First-principles data

## SnTe6Zn5 [P3m1]
GLLB-SC results
directionally averaged hole effective mass (harmonic mean): 0.375 m_0

## CsSnO6I [P312]
PBEsol+D3 results
directionally averaged hole effective mass (harmonic mean): 3.533 m_0

## Cd2Se3Te3Zn4 [P3m1]
r2SCAN+rVV10 results
directionally averaged hole effective mass (harmonic mean): 0.303 m_0

## Al2S2Se2Zn [P-42m]
PBEsol results
directionally averaged hole effective mass (harmonic mean): 0.749 m_0
Hill-averaged shear modulus GH: 29.41 GPa
VRH Young's modulus: 74.33 GPa
single-crystal elastic constant C11: 78.25 GPa
single-crystal elastic constant C12: 48.38 GPa
single-crystal elastic constant C13: 37.01 GPa